Computed values

With HSE06, we obtain for Ag$_{2}$AuBr$_{6}$Mn [R3, rhombohedral] a computed energy gap for one spin direction of 3.20 eV.
With HSE06, we obtain for Mn$_{3}$S$_{4}$ [Fd$\bar{3}$m, cubic] a computed energy gap for one spin direction of 2.70 eV.
With HSE06, we obtain for Ba$_{2}$MnTe$_{5}$Y [Cmc2$_{1}$, orthorhombic] a computed energy gap for one spin direction of 1.86 eV.
With HSE06, we obtain for HfCoNiIn [F-43m] a computed energy gap for one spin direction of 0.77 eV.
With HSE06, we obtain for O$_{8}$Ru$_{2}$Tl [C2/m, monoclinic] a computed energy gap for one spin direction of 2.62 eV.
Calculations on Ba8Y3Pt4O18 [Pm-3m] with HSE06 yield a computed energy gap for one spin direction of 1.73 eV.
Calculations on Li$_{4}$Mn$_{3}$NbS$_{8}$ [R$\bar{3}$m, rhombohedral] with HSE06 yield a computed energy gap for one spin direction of 1.77 eV.